Ba2CdS3 (space group Pnma, orthorhombic) by r2SCAN+rVV10 shifted to the HSE06 gap → threshold energy for direct absorption of 1 per micrometer 3.35 eV, calculated onset energy in excess of the band gap Eg 0.19 eV, threshold energy for direct absorption of 10 per micrometer 3.95 eV, α_direct at λ = 589 nm 0.00 per μm, photovoltaic efficiency limit of a 0.5 μm film from direct optical transitions 1.9 %
CsCdAuS2 (space group Cmme, orthorhombic) by r2SCANh → calculated minimum vertical gap between the valence and conduction bands 3.50 eV